BaAg<sub>2</sub>GeS<sub>4</sub> in I-42m, #121
functional: r²SCAN
conventional cell volume (Z = 2): 379.5 Å³

K<sub>4</sub>CdAsP in I4mm, #107
functional: r²SCAN
unit cell volume: 475.0 Å³
number of formula units Z: 2